DFT results

formula, symmetry, theory, modulus of elasticity in shear [GPa], elastic modulus [GPa]
triclinic HfZrCo4Si2, "P-1, No. 2", DFT-r2SCAN, 99, 249
monoclinic BaCuN, "C2/c, No. 15", r2SCAN+rVV10, 23, 62